Computed values

Br2 F4 Tc1 Tl2 in C2/m, #12 by r2SCAN+rVV10 shifted to the HSE06 gap -> photon energy hν at the 1 per micron onset of direct absorption 3.14 eV, computed absorption onset energy minus bandgap 0.28 eV, direct optical absorption coefficient α at λ = 589 nm 0.00 per μm, ideal solar cell efficiency for a 0.5 μm thick absorber with direct absorption only 2.7 %
Cs2 Np1 S6 Sc2 in C2/m, #12 by r2SCAN+rVV10 shifted to the HSE06 gap -> photon energy hν at the 1 per micron onset of direct absorption 3.19 eV, computed absorption onset energy minus bandgap 0.27 eV, photon energy hν at the 10 per micron onset of direct absorption 3.78 eV, direct optical absorption coefficient α at λ = 589 nm 0.00 per μm, ideal solar cell efficiency for a 0.5 μm thick absorber with direct absorption only 2.4 %